Calculated properties

crystal & space group & functional & result \\
\hline
Nb2Fe3Pt4 & C2/m, #12 & r2SCAN meta-GGA & magnetic moment at the Nb site -0.42 μB \\
Ba2CdUS5 & Cmc21 & r2SCAN+rVV10 & magnetic moment at the U site 1.89 μB \\
GdScGe2O7 & C2, #5 & r2SCAN meta-GGA & magnetic moment at the Gd site 6.85 μB \\
CoNiIr & C2/m & r2SCAN meta-GGA & magnetic moment at the Co site 2.07 μB; magnetic moment at the Ni site 0.82 μB; magnetic moment at the Ir site 0.81 μB \\
CsMnRuCl6 & P312, #149 & r2SCAN+U+rVV10 & magnetic moment at the Mn site 4.47 μB; magnetic moment at the Ru site -0.72 μB \\
K2SrPuBr6 & P2_1/c, #14 & r2SCAN+U & magnetic moment at the Pu site 5.60 μB \\
Rb2La2PuO6 & C2/m, #12 & r2SCAN+U & magnetic moment at the Pu site 3.55 μB \\
C12H14N2NiO8 & P-1 & r2SCAN+rVV10 & magnetic moment at the Ni site 1.67 μB \\
FeCu2Zn & P4mm & r2SCAN meta-GGA & magnetic moment at the Fe site 2.84 μB; magnetic moment at the Zn site -0.05 μB \\
Sc4CoRhCu2 & R-3m, #166 & r2SCAN meta-GGA & magnetic moment at the Co site 1.36 μB; magnetic moment at the Rh site 0.05 μB \\
HfFeCo & Imma, #74 & r2SCAN meta-GGA & magnetic moment at the Hf site -0.41 μB; magnetic moment at the Fe site 2.51 μB; magnetic moment at the Co site 1.34 μB \\
Ba2PtPuO6 & C2/m & r2SCAN+U & magnetic moment at the Pt site -0.37 μB; magnetic moment at the Pu site 2.63 μB \\
SrEuH2I2 & P4mm, #99 & r2SCAN+rVV10 & magnetic moment at the Eu site 6.73 μB \\
CaY2Pd & Cmcm, #63 & r2SCAN meta-GGA & magnetic moment at the Ca site 0.07 μB; magnetic moment at the Y site 0.17 μB; magnetic moment at the Pd site 0.06 μB \\
Pt2AlO6 & Pnnm, #58 & r2SCAN meta-GGA & magnetic moment at the Pt site 0.14 μB \\
CaYCu & I4mm, #107 & r2SCAN meta-GGA & magnetic moment at the Ca site 0.07 μB; magnetic moment at the Y site 0.05 μB \\
CeBePuN3 & P2_1/m, #11 & r2SCAN meta-GGA & magnetic moment at the Ce site 0.64 μB; magnetic moment at the Pu site 3.81 μB \\
Co3Ni2 & R-3m, #166 & r2SCAN meta-GGA & magnetic moment at the Ni site 0.78 μB \\
Ti5WZn2 & I4/mmm, #139 & r2SCAN meta-GGA & magnetic moment at the W site -0.22 μB \\
Pa2IrS6 & P2_1/c, #14 & r2SCAN meta-GGA & magnetic moment at the Ir site 0.03 μB \\
Sc6FeAs2 & P-62m, #189 & r2SCAN meta-GGA & magnetic moment at the Fe site 2.25 μB \\
Nb4FeNi & P4/mcc, #124 & r2SCAN meta-GGA & magnetic moment at the Nb site -0.11 μB; magnetic moment at the Fe site 1.78 μB; magnetic moment at the Ni site -0.12 μB \\
CdInPuCl6 & P-31c, #163 & r2SCAN+U & magnetic moment at the Pu site 4.73 μB \\
FeCrO2Br2 & Pmm2 & r2SCAN+U+rVV10 & magnetic moment at the Cr site 2.45 μB \\